crystal  space group  method  result  expt.
Ba6Au3Sn  P21/m  DFT (r2SCAN)  energy above hull 65 meV/atom; cohesive energy 3.23 eV/atom; states at Fermi level 0.68 per eV per atom; unenhanced Sommerfeld coefficient 16.1 mJ/(mol K²); density 5.94 g/cm³; formation energy with spin-orbit coupling -0.648 eV/atom  -
Y6NiSn2  P-62m  DFT (r2SCAN)  energy above hull 41 meV/atom; cohesive energy 4.55 eV/atom; states at Fermi level 0.62 per eV per atom; unenhanced Sommerfeld coefficient 13.14 mJ/(mol K²); density 5.58 g/cm³; formation energy with spin-orbit coupling -0.566 eV/atom  -
Sc2RuP  Amm2  DFT (r2SCAN)  energy above hull 121 meV/atom; cohesive energy 5.44 eV/atom; states at Fermi level 0.55 per eV per atom; unenhanced Sommerfeld coefficient 5.24 mJ/(mol K²); density 5.26 g/cm³  -
Au6GaGe  P-1  DFT (r2SCAN)  energy above hull 95 meV/atom; cohesive energy 3.37 eV/atom; states at Fermi level 0.32 per eV per atom; unenhanced Sommerfeld coefficient 6.08 mJ/(mol K²); density 14.83 g/cm³; formation energy with spin-orbit coupling 0.037 eV/atom  -
Ba2NiTaO6  Fm-3m  r2SCAN+U  energy above hull 68 meV/atom; states at Fermi level 0.17 per eV per atom; unenhanced Sommerfeld coefficient 4.1 mJ/(mol K²); density 7.73 g/cm³; formation energy with spin-orbit coupling -2.758 eV/atom  -
BaIn2As2  R-3m  r2SCAN+rVV10  energy above hull 6 meV/atom; cohesive energy 3.53 eV/atom; states at Fermi level 0.002 per eV per atom; unenhanced Sommerfeld coefficient 0.020 mJ/(mol K²); density 5.75 g/cm³  -
Pd14AgAl  Amm2  DFT (r2SCAN)  energy above hull 42 meV/atom; cohesive energy 4.13 eV/atom; states at Fermi level 1.10 per eV per atom; unenhanced Sommerfeld coefficient 41.4 mJ/(mol K²); density 11.25 g/cm³  -
Y20Si12C  P2/m  DFT (r2SCAN)  energy above hull 4 meV/atom; cohesive energy 5.21 eV/atom; states at Fermi level 0.52 per eV per atom; unenhanced Sommerfeld coefficient 40.3 mJ/(mol K²); density 4.44 g/cm³  -
Ca2Ir3AgSn4  P-4m2  DFT (r2SCAN)  energy above hull 93 meV/atom; cohesive energy 4.57 eV/atom; states at Fermi level 0.55 per eV per atom; unenhanced Sommerfeld coefficient 12.9 mJ/(mol K²); density 9.33 g/cm³; formation energy with spin-orbit coupling -0.412 eV/atom  -
Zr4Ni3Pd  Pmm2  DFT (r2SCAN)  energy above hull 17 meV/atom; cohesive energy 5.60 eV/atom; states at Fermi level 0.51 per eV per atom; unenhanced Sommerfeld coefficient 9.68 mJ/(mol K²); density 7.81 g/cm³  -
Ca2SnGe2  P4/mbm  DFT (r2SCAN)  energy above hull 19 meV/atom; cohesive energy 3.65 eV/atom; states at Fermi level 0.39 per eV per atom; unenhanced Sommerfeld coefficient 4.55 mJ/(mol K²); density 4.66 g/cm³; formation energy with spin-orbit coupling -0.617 eV/atom  -
NbMnRu2  P4/mmm  DFT (r2SCAN)  energy above hull 20 meV/atom; cohesive energy 5.86 eV/atom; states at Fermi level 0.36 per eV per atom; unenhanced Sommerfeld coefficient 3.40 mJ/(mol K²); density 9.77 g/cm³  -
Ca8Mg2Au  C2/m  DFT (r2SCAN)  energy above hull 52 meV/atom; cohesive energy 2.30 eV/atom; states at Fermi level 1.08 per eV per atom; unenhanced Sommerfeld coefficient 28.0 mJ/(mol K²); density 2.45 g/cm³; formation energy with spin-orbit coupling -0.173 eV/atom  -
Cu3(PF6)F6  Im-3m  DFT (r2SCAN)  energy above hull 56 meV/atom; cohesive energy 3.70 eV/atom; states at Fermi level 0.52 per eV per atom; unenhanced Sommerfeld coefficient 19.7 mJ/(mol K²); density 3.52 g/cm³  -
LaTc2Si2B  P4/mmm  DFT (r2SCAN)  energy above hull 0.0 meV/atom; cohesive energy 6.01 eV/atom; states at Fermi level 0.30 per eV per atom; unenhanced Sommerfeld coefficient 4.26 mJ/(mol K²); density 6.89 g/cm³  -
AgTaS3  Cmcm  DFT (r2SCAN)  energy above hull 11 meV/atom; cohesive energy 4.74 eV/atom; states at Fermi level 0.012 per eV per atom; unenhanced Sommerfeld coefficient 0.15 mJ/(mol K²); density 6.86 g/cm³; formation energy with spin-orbit coupling -0.794 eV/atom  AgTaS3 (phase not stated): density = 6.82 g/cm³ (orthorhombic, layered)
LuHBr  R-3m  r2SCAN+rVV10  energy above hull 0.0 meV/atom; cohesive energy 4.16 eV/atom; states at Fermi level 0.12 per eV per atom; unenhanced Sommerfeld coefficient 0.87 mJ/(mol K²); density 7.64 g/cm³  -
CaNiAl4  Cmcm  DFT (r2SCAN)  energy above hull 25 meV/atom; cohesive energy 3.95 eV/atom; states at Fermi level 0.30 per eV per atom; unenhanced Sommerfeld coefficient 4.20 mJ/(mol K²); density 3.28 g/cm³  -
Y2AgAu3Ga4  P-4m2  DFT (r2SCAN)  energy above hull 19 meV/atom; cohesive energy 3.89 eV/atom; states at Fermi level 0.43 per eV per atom; unenhanced Sommerfeld coefficient 10.2 mJ/(mol K²); density 9.82 g/cm³; formation energy with spin-orbit coupling -0.636 eV/atom  -
NpSi  Pnma  DFT (r2SCAN)  energy above hull 0.0 meV/atom; cohesive energy 5.14 eV/atom; states at Fermi level 0.61 per eV per atom; unenhanced Sommerfeld coefficient 2.88 mJ/(mol K²); density 9.74 g/cm³; formation energy with spin-orbit coupling -0.573 eV/atom  -
Sc4FeRh5  P4/mmm  DFT (r2SCAN)  energy above hull 28 meV/atom; cohesive energy 5.68 eV/atom; states at Fermi level 0.33 per eV per atom; unenhanced Sommerfeld coefficient 7.7 mJ/(mol K²); density 7.84 g/cm³  -
Hf3Zn2Al  P4/mmm  DFT (r2SCAN)  energy above hull 70 meV/atom; cohesive energy 4.53 eV/atom; states at Fermi level 0.55 per eV per atom; unenhanced Sommerfeld coefficient 7.80 mJ/(mol K²); density 10.67 g/cm³; formation energy with spin-orbit coupling -0.260 eV/atom  -
Hf6Fe5Zn  Immm  DFT (r2SCAN)  energy above hull 82 meV/atom; cohesive energy 5.38 eV/atom; states at Fermi level 0.52 per eV per atom; unenhanced Sommerfeld coefficient 14.8 mJ/(mol K²); density 12.31 g/cm³; formation energy with spin-orbit coupling -0.142 eV/atom  -
ScNi4In8  I4/mmm  DFT (r2SCAN)  energy above hull 126 meV/atom; cohesive energy 3.38 eV/atom; states at Fermi level 0.39 per eV per atom; unenhanced Sommerfeld coefficient 11.8 mJ/(mol K²); density 8.40 g/cm³  -
ScTiNi  Pnma  DFT (r2SCAN)  energy above hull 0.0 meV/atom; cohesive energy 4.81 eV/atom; states at Fermi level 0.63 per eV per atom; unenhanced Sommerfeld coefficient 4.47 mJ/(mol K²); density 5.01 g/cm³  -
La3Ni3Al2  Pnma  DFT (r2SCAN)  energy above hull 12 meV/atom; cohesive energy 4.57 eV/atom; states at Fermi level 0.73 per eV per atom; unenhanced Sommerfeld coefficient 13.68 mJ/(mol K²); density 6.17 g/cm³  -
MgPtAuIn  F-43m  DFT (r2SCAN)  energy above hull 75 meV/atom; cohesive energy 3.86 eV/atom; states at Fermi level 0.28 per eV per atom; unenhanced Sommerfeld coefficient 2.60 mJ/(mol K²); density 12.57 g/cm³; formation energy with spin-orbit coupling -0.537 eV/atom  -
Sc2HfZr  R3m  DFT (r2SCAN)  energy above hull 80 meV/atom; cohesive energy 4.96 eV/atom; states at Fermi level 1.22 per eV per atom; unenhanced Sommerfeld coefficient 11.52 mJ/(mol K²); density 6.33 g/cm³; formation energy with spin-orbit coupling 0.065 eV/atom  -
ScGa7  Fm-3m  DFT (r2SCAN)  energy above hull 120 meV/atom; cohesive energy 3.12 eV/atom; states at Fermi level 0.53 per eV per atom; unenhanced Sommerfeld coefficient 10.08 mJ/(mol K²); density 6.30 g/cm³  -
La5RuIr2  Cm  DFT (r2SCAN)  energy above hull 33 meV/atom; cohesive energy 5.58 eV/atom; states at Fermi level 0.50 per eV per atom; unenhanced Sommerfeld coefficient 9.44 mJ/(mol K²); density 7.77 g/cm³; formation energy with spin-orbit coupling -0.524 eV/atom  -
Ca2RuCu3Ga4  P-4m2  DFT (r2SCAN)  energy above hull 23 meV/atom; cohesive energy 3.71 eV/atom; states at Fermi level 0.37 per eV per atom; unenhanced Sommerfeld coefficient 8.7 mJ/(mol K²); density 6.22 g/cm³  -
Sr3Mg7Ga4  C2/m  DFT (r2SCAN)  energy above hull 18 meV/atom; cohesive energy 2.34 eV/atom; states at Fermi level 0.45 per eV per atom; unenhanced Sommerfeld coefficient 15.0 mJ/(mol K²); density 3.36 g/cm³  -